Calculated properties

tetragonal Co4N3 (I4/mmm)
functional: PBEsol+DMFT
Sommerfeld constant: 25.389 mJ/(mol K²)

orthorhombic Ti3Ag3Au (Cmcm)
functional: PBEsol+DMFT
Sommerfeld constant: 20.881 mJ/(mol K²)